Simulation summary

| Crystal | Space group | System | Theory | Remark | Result |
|---|---|---|---|---|---|
| BaYFe2O5 | P4/mmm | (102) surface, ending in half a plane of O over O and O | r²SCAN+U | - | moment within spheres of topmost atoms (Fe) 3.24 μB |
| As6Pd21Sr2 | Fm-3m, no. 225 | - | r²SCAN | - | field gradient Vzz (Sr) 0.00 ×10²¹ V/m²; field gradient Vzz (As) 4.66 ×10²¹ V/m²; field gradient's asymmetry (As) 0.00; quadrupole coupling size (As) 35.0 MHz; highest NQR line (As) 17.5 MHz |
| Rb2Se2 | P-62m, no. 189 | - | r²SCAN + spin-orbit coupling | The undoped crystal's own electrons and holes change the coefficient by 10 μV/K or more up to 10¹⁹ per cm³ at 900 K, and the second set's often at heavier doping and lower temperature too. Those values hang on the gap, and on giving electrons and holes the same relaxation time. r2SCAN usually makes a gap too narrow. HSE06 gives these bands a gap of 1.74 eV | undoped Seebeck coefficient (600 K) -784 μV/K; undoped Seebeck coefficient (900 K) -593 μV/K |
| H16O4P2Sn6 | P-1, no. 2 | -0.75% biaxial strain in the (100) plane | r²SCAN+D3(BJ) | - | hole mass (harmonic mean over directions) 1.319 m_e; energy relative to the unstrained cell 0.169 meV/atom; mean in-plane stress, positive in tension -0.206 GPa |
| Ba2MnTe3(1 0 1) slab | Pnma, no. 62 | - | r²SCAN+rVV10 | - | surface ionization energy 3.48 eV |
| Ca2Pd3Bi | R-3m | - | r²SCAN | - | reflectance (450 nm) 53 %; reflectance (550 nm) 59 %; reflectance (633 nm) 62 %; reflectance (650 nm) 62 % |
| Ni2O10SeTe3 | Pnma, no. 62 | - | r²SCAN+U | - | nearest neighbours (Se–O) 1.72 Å; nearest neighbours (Te–O) 1.88 Å; nearest neighbours (Ni–O) 2.02 Å |
| AgF12Ga3K2 | R-3m, no. 166 | - | r²SCAN | - | field gradient Vzz (Ga) -8.84 ×10²¹ V/m²; field gradient's asymmetry (Ga) 0.14; quadrupole coupling size (Ga) 36.6 MHz; highest NQR line (Ga) 18.3 MHz |
| CaIn3Y5 | P63/mcm, no. 193 | - | r²SCAN | - | states at the Fermi level per eV per atom of its element (Ca 3d) 0.13; states at the Fermi level per eV per atom of its element (Y 4d) 0.56; states at the Fermi level per eV per atom of its element (In 5s) 0.004; states at the Fermi level per eV per atom of its element (In 5p) 0.13 |
| CGe3Sn4 | P3m1, no. 156 | - | r²SCAN | - | elastic constant C44 28.66 GPa; Poisson's ratio (Hill average) 0.280; Vickers hardness (empirical estimate) 4.707 GPa; longitudinal speed of sound in a polycrystal 4.207 km/s; transverse speed of sound in a polycrystal 2.327 km/s; elastic Debye temperature 262.6 K |
| Ge3Ir4Y2Zr | P-4m2, no. 115 | - | r²SCAN | - | mean Bader charge (Y) 1.81 e; mean Bader charge (Zr) 1.59 e; mean Bader charge (Ir) -1.35 e; mean Bader charge (Ge) 0.06 e |
| CsSe2Y | P-3m1, no. 164 | - | LDA | - | volume 30.4 Å³/atom |
| Hf2Cu5Zn5 | Pmmm | - | r²SCAN | - | calculated band gap 0.00 eV |
| HS2Sb | Pnma, no. 62 | - | r²SCAN+rVV10 | - | electron mass (along b) 0.20 m_e; electron mass (along c) 0.54 m_e; electron mass (along a) 1.1 m_e |
| AgGe3Ni4Y2 | P-4m2, no. 115 | - | r²SCAN | metallic, and in good metals electrons carry most of the heat | bulk over shear modulus 3.69; longitudinal sound speed 4.85 km/s; transverse sound speed 2.16 km/s; mean sound speed 2.44 km/s; Debye temperature 287 K; minimum lattice thermal conductivity 0.80 W/(m K) |
| AlN5P2Zn(1 1 -2) slab | Cm, no. 8 | - | r²SCAN | - | surface energy 1.72 J/m2 |
| GaPt6Zn8 | R-3, no. 148 | - | r²SCAN | - | interband ε2 (3 eV) 8.9; interband ε2 (5 eV) 5.1 |
| Al2BaO14P4 | P-1, no. 2 | missing O atom (V_O), site 2i at 0.07 0.68 0.26 | HSE | further charges may be stable | transition level above valence band (+2/0) 2.55 eV; transition level below conduction band (+2/0) 4.92 eV; transition level above valence band (0/-2) 6.78 eV; transition level below conduction band (0/-2) 0.69 eV |
| Cu2HgSSiTe3 | Cm, no. 8 | hole carriers | HSE06 + spin-orbit coupling | - | highest power factor over relaxation time (300 K) 7.6 ×10¹⁰ W/(m K² s); highest power factor over relaxation time (600 K) 27 ×10¹⁰ W/(m K² s); highest power factor over relaxation time (900 K) 48 ×10¹⁰ W/(m K² s) |
| CeCdCl6 | C2/m | - | r²SCAN+rVV10 | - | exfoliation energy 12.6 meV/Å²; exfoliation energy 63 meV/atom; layer ionisation energy 8.31 eV; layer electron affinity 6.68 eV; layer thickness between outermost nuclei 3.62 Å |
| Ga2Ge2Sr | P-3m1, no. 164 | - | HSE | - | lowest optical phonon at the zone centre (negative if imaginary) 18.47 cm⁻¹ |
| Fe4Ge6Mg | I-42m, no. 121 | - | r²SCAN | - | mean Bader basin volume (Mg) 6.6 Å³; mean Bader basin volume (Fe) 12.6 Å³; mean Bader basin volume (Ge) 18.4 Å³ |
| CePaS4 | I41/amd, no. 141 | - | r²SCAN | - | largest spin moment within a sphere 0.92 μB |
| InLaSnY | Amm2, no. 38 | - | r²SCAN | - | field gradient Vzz (La) -4.36 ×10²¹ V/m²; field gradient's asymmetry (La) 0.65; quadrupole coupling size (La) 21.7 MHz; highest NQR line (La) 4.45 MHz; field gradient Vzz (Y) -1.33 ×10²¹ V/m²; field gradient's asymmetry (Y) 0.30 |
| Ir4Mn | I4/m, no. 87 | - | r²SCAN | - | resistivity times mean free path along worst axis 12.6 ×10⁻¹⁶ Ω m² |
| C12H16Cl4CuN2 | C2/c, no. 15 | - | r²SCAN+rVV10 | - | quadrupole coupling size (Cu) 79.8 MHz; highest NQR line (Cu) 40.1 MHz |
| AgPb2Zn2GaW2O12 | Pm | - | r²SCAN+U | - | calculated least direct gap 2.42 eV |
| F6KRb2Y | Fm-3m, no. 225 | - | r²SCAN shifted to the HSE06 gap | - | refractive index at long wavelengths 1.41; electronic permittivity 1.99; refractive index at 589 nm 1.42; Abbe number 95; onset of direct absorption at 1 per μm 8.32 eV; calculated onset above band gap 0.08 eV |
| CuPd5Pt2 | I4/mmm, no. 139 | - | r²SCAN | - | plasma frequency 5.68 eV; rms Fermi velocity 3.51 ×10⁵ m/s; resistivity times mean free path 6.94 ×10⁻¹⁶ Ω m²; lowest plasma frequency 4.94 eV; highest plasma frequency 6.01 eV; resistivity times mean free path along best axis 6.03 ×10⁻¹⁶ Ω m² |
| Fe2HfSi2 | Pbcm, no. 57 | - | r²SCAN + spin-orbit coupling | - | magnetic anisotropy constant 0.58 MJ/m³; magnetic anisotropy energy 0.12 meV per magnetic atom |
| Cd2HgO3 | R-3m, no. 166 | missing O atom (V_O), site 3b at 0 0 0.5, in equilibrium with the phases into which the crystal would decompose | r²SCAN with HSE06 band edges | further charges may be stable | formation energy with Fermi level at valence band top (charge +2) -1.02 eV; formation energy with Fermi level at valence band top (charge +1) 0.22 eV; formation energy with Fermi level at valence band top (charge 0) 1.51 eV |
| MoO7TeZn2 | P21, no. 4 | antisite Te on the Mo sublattice (Te_Mo), in the growth that favours it most | r²SCAN with HSE06 band edges | further charges may be stable | formation energy with Fermi level in mid gap 1.17 eV |